First-principles data

compound	symmetry	method	result
MnZrF6	R-3	r²SCAN+U	stiffness matrix element C15 -1.2 GPa
Ir2 Pt1 Sc3	P4/mmm	DFT (r2SCAN)	stiffness matrix element C11 256 GPa; stiffness matrix element C12 105 GPa; stiffness matrix element C13 143 GPa; stiffness matrix element C33 231 GPa; stiffness matrix element C44 76.4 GPa; stiffness matrix element C66 70.0 GPa
Ca1 Mg3 O4	Cmmm	DFT (r2SCAN)	stiffness matrix element C11 310 GPa; stiffness matrix element C12 85.6 GPa; stiffness matrix element C13 57.3 GPa; stiffness matrix element C22 272 GPa; stiffness matrix element C23 90.8 GPa; stiffness matrix element C33 293 GPa
Ga3 Mg3 Rh1	C2/m	DFT (r2SCAN)	stiffness matrix element C46 2.4 GPa
Ca1 Ge2 Rh1 Y1	C2/m	DFT (r2SCAN)	stiffness matrix element C11 136 GPa; stiffness matrix element C12 61.4 GPa; stiffness matrix element C13 42.6 GPa; stiffness matrix element C22 165 GPa; stiffness matrix element C23 46.6 GPa; stiffness matrix element C33 156 GPa
copper indium telluride	Pmn21	r²SCAN+rVV10	stiffness matrix element C11 82.0 GPa; stiffness matrix element C12 25.3 GPa; stiffness matrix element C13 41.4 GPa; stiffness matrix element C22 85.4 GPa; stiffness matrix element C23 41.3 GPa; stiffness matrix element C33 65.5 GPa
Fe1 Mg6 O8 Zn1	Cmmm	r²SCAN+U	stiffness matrix element C11 344 GPa; stiffness matrix element C12 65.9 GPa; stiffness matrix element C13 105 GPa; stiffness matrix element C22 347 GPa; stiffness matrix element C23 107 GPa; stiffness matrix element C33 297 GPa
BaCaSb4	Pm	r²SCAN+rVV10	stiffness matrix element C46 0.1 GPa
Al6 Ga2 Rh1	P-62m	DFT (r2SCAN)	stiffness matrix element C11 189 GPa; stiffness matrix element C12 54.5 GPa; stiffness matrix element C13 65.4 GPa; stiffness matrix element C33 103 GPa; stiffness matrix element C44 41.3 GPa
Mn1 Nb4 O12	P1	r²SCAN+U	stiffness matrix element C11 165 GPa; stiffness matrix element C12 63.5 GPa; stiffness matrix element C13 25.9 GPa; stiffness matrix element C22 194 GPa; stiffness matrix element C23 52.5 GPa; stiffness matrix element C33 187 GPa
As1 N2 S3 Sc6	C2/m	DFT (r2SCAN)	stiffness matrix element C11 211 GPa; stiffness matrix element C12 48.8 GPa; stiffness matrix element C13 71.0 GPa; stiffness matrix element C22 238 GPa; stiffness matrix element C23 78.4 GPa; stiffness matrix element C33 212 GPa
CrTa2O5N	P1	r²SCAN+U	stiffness matrix element C24 -0.7 GPa; stiffness matrix element C25 -0.5 GPa; stiffness matrix element C26 -2.0 GPa; stiffness matrix element C34 -0.2 GPa; stiffness matrix element C35 -3.9 GPa; stiffness matrix element C36 2.4 GPa
Pd1 Rh1 Sn1	Pnma	DFT (r2SCAN)	stiffness matrix element C11 224 GPa; stiffness matrix element C12 128 GPa; stiffness matrix element C13 110 GPa; stiffness matrix element C22 248 GPa; stiffness matrix element C23 161 GPa; stiffness matrix element C33 264 GPa
O8 P2 Sr1 Zr1	C2/m	DFT (r2SCAN)	stiffness matrix element C44 58.4 GPa; stiffness matrix element C55 38.0 GPa; stiffness matrix element C66 38.7 GPa; stiffness matrix element C15 -15.6 GPa; stiffness matrix element C25 -23.0 GPa; stiffness matrix element C35 -9.2 GPa
Ge1 Sr4 Te5	I4	r²SCAN+rVV10	stiffness matrix element C16 -12.4 GPa
SrIn5Ga2	Immm	DFT (r2SCAN)	stiffness matrix element C11 55.4 GPa; stiffness matrix element C12 30.8 GPa; stiffness matrix element C13 35.4 GPa; stiffness matrix element C22 60.8 GPa; stiffness matrix element C23 30.5 GPa; stiffness matrix element C33 70.5 GPa
double perovskite strontium yttrium niobate	-	DFT (r2SCAN)	stiffness matrix element C11 240 GPa; stiffness matrix element C12 114 GPa; stiffness matrix element C13 92.3 GPa; stiffness matrix element C22 243 GPa; stiffness matrix element C23 83.5 GPa; stiffness matrix element C33 264 GPa
HoPS4	I41/acd	DFT (r2SCAN)	stiffness matrix element C11 68.3 GPa; stiffness matrix element C12 33.7 GPa; stiffness matrix element C13 28.5 GPa; stiffness matrix element C33 103 GPa; stiffness matrix element C44 28.2 GPa; stiffness matrix element C66 27.1 GPa
Be2 Te3 Zn1	Cc	DFT (r2SCAN)	stiffness matrix element C46 -9.2 GPa
Pd4 Pt1 W1	P2/m	DFT (r2SCAN)	stiffness matrix element C46 -28.8 GPa
C2 Os1 U2	I4/mmm	DFT (r2SCAN)	stiffness matrix element C11 235 GPa; stiffness matrix element C12 179 GPa; stiffness matrix element C13 124 GPa; stiffness matrix element C33 424 GPa; stiffness matrix element C44 46.0 GPa; stiffness matrix element C66 96.9 GPa
quadruple perovskite YCu3Co4O12	-	r²SCAN+U	stiffness matrix element C11 467 GPa; stiffness matrix element C12 140 GPa; stiffness matrix element C44 122 GPa
Cu1 O10 U3	P-1	DFT (r2SCAN)	stiffness matrix element C24 21.2 GPa; stiffness matrix element C25 16.2 GPa; stiffness matrix element C26 -46.1 GPa; stiffness matrix element C34 22.2 GPa; stiffness matrix element C35 47.7 GPa; stiffness matrix element C36 -38.7 GPa
Ag1 Au1 In3 Pt1 Y3	P-6	DFT (r2SCAN)	stiffness matrix element C11 152 GPa; stiffness matrix element C12 55.4 GPa; stiffness matrix element C13 77.6 GPa; stiffness matrix element C33 107 GPa; stiffness matrix element C44 60.8 GPa